Computed values

BiTl₂Ca (P4/mmm) / Meep, on r²SCAN+rVV10 / 248 nm extinction ratio as a wire-grid polarizer: 19.6 dB / wire grid polarizer transmission (248 nm): 44 %
CuIr₂Ni (I-4m2) / r2SCAN meta-GGA / DOS at the Fermi level (SOC included): 0.91 per eV per atom / E_coh (SOC): 5.26 eV/atom